Computed values

| Compound | Symmetry | Case | Method | Seebeck coefficient at 900 K (doping 1e+18 per cm³) [μV/K] | Seebeck coefficient at 900 K (doping 1e+19 per cm³) [μV/K] | Seebeck coefficient at 900 K (doping 1e+20 per cm³) [μV/K] | Seebeck coefficient at 900 K (doping 1e+21 per cm³) [μV/K] |
|---|---|---|---|---|---|---|---|
| PtS<sub>2</sub> | #166 | conduction electrons | HSE06 + SOC | -753 | -555 | -358 | -174 |
| Sr<sub>6</sub>Te<sub>3</sub>SeS<sub>2</sub> | #12 | holes | r2SCAN + SOC | 597 | 400 | 219 | 96 |